{"formula": "amorphous Nb-Hf-Te-O (cation ratio Nb:Hf:Te = 60:33:7)", "xc": "r2SCAN+rVV10", "remark": "a learned potential made the glass", "S_vib at T = 300 K [k_B per atom]": 2.41, "zero-point vibrational energy (ZPVE) [meV/atom]": 70.0}
{"formula": "amorphous germanium-arsenic-selenium (28 at.% Ge, 41 at.% As and 31 at.% Se)", "xc": "r2SCAN+rVV10", "remark": "a learned potential made the glass", "S_vib at T = 300 K [k_B per atom]": 4.58, "zero-point vibrational energy (ZPVE) [meV/atom]": 28.7}